DFT results

| crystal | space group | functional | result | measured |
|---|---|---|---|---|
| EuGaGe | P6_3/mmc | r²SCAN | energy above the convex hull 0.0 meV atom⁻¹; E_coh per atom 3.67 eV atom⁻¹; total DOS at the Fermi energy 0.53 per eV per atom; unenhanced Sommerfeld coefficient γ 3.75 mJ/(mol K²); crystal density 7.04 g/cc | - |
| Ag4GaSn | Imma | r²SCAN | energy above the convex hull 63 meV atom⁻¹; E_coh per atom 2.88 eV atom⁻¹; total DOS at the Fermi energy 0.29 per eV per atom; unenhanced Sommerfeld coefficient γ 4.08 mJ/(mol K²); crystal density 9.15 g/cc; energy of formation including the spin-orbit interaction 0.053 eV atom⁻¹ | - |
| Zr2Mn2Ge2C | I4/mmm | r²SCAN | energy above the convex hull 17 meV atom⁻¹; E_coh per atom 5.36 eV atom⁻¹; total DOS at the Fermi energy 0.45 per eV per atom; unenhanced Sommerfeld coefficient γ 7.42 mJ/(mol K²); crystal density 6.89 g/cc | - |
| Y3Ag2 | I4/mmm | r²SCAN | energy above the convex hull 13 meV atom⁻¹; E_coh per atom 3.87 eV atom⁻¹; total DOS at the Fermi energy 0.59 per eV per atom; unenhanced Sommerfeld coefficient γ 6.95 mJ/(mol K²); crystal density 6.21 g/cc | - |
| BaSrIr2 | Amm2 | r²SCAN | energy above the convex hull 36 meV atom⁻¹; E_coh per atom 4.82 eV atom⁻¹; total DOS at the Fermi energy 0.42 per eV per atom; unenhanced Sommerfeld coefficient γ 3.96 mJ/(mol K²); crystal density 8.57 g/cc; energy of formation including the spin-orbit interaction -0.289 eV atom⁻¹ | - |
| YFePt6 | P4/mmm | r²SCAN | energy above the convex hull 20 meV atom⁻¹; E_coh per atom 6.02 eV atom⁻¹; total DOS at the Fermi energy 0.61 per eV per atom; unenhanced Sommerfeld coefficient γ 11.60 mJ/(mol K²); crystal density 17.1 g/cc; energy of formation including the spin-orbit interaction -0.624 eV atom⁻¹ | - |
| hcp nickel (Ni) | P6_3/mmc | r²SCAN | energy above the convex hull 47 meV atom⁻¹; E_coh per atom 4.61 eV atom⁻¹; total DOS at the Fermi energy 1.53 per eV per atom; unenhanced Sommerfeld coefficient γ 3.62 mJ/(mol K²); crystal density 9.24 g/cc | Ni (Fm-3m): cohesive energy = 429 kJ/mol, or 4.45 eV per atom (heat of atomisation), Sommerfeld coefficient = 7.12 mJ/(mol K²), density = 8890 kg/m³, or 8.89 g/cm³ (298 K, 99.6% pure) |
| La3Ru4Si12 | Cmce | r²SCAN | energy above the convex hull 65 meV atom⁻¹; E_coh per atom 5.51 eV atom⁻¹; total DOS at the Fermi energy 0.24 per eV per atom; unenhanced Sommerfeld coefficient γ 10.8 mJ/(mol K²); crystal density 5.96 g/cc | - |